DFT results

## rhombohedral Ir3SnPb2 (R32)
SCAN+rVV10 results
unit cell volume (hexagonal axes, 36 atoms): 714.8 Å³
volume per atom: 19.86 Å³

## cubic Fr2NaGaF6 (Fm-3m)
optB88-vdW results
unit cell volume (40 atoms): 689.2 Å³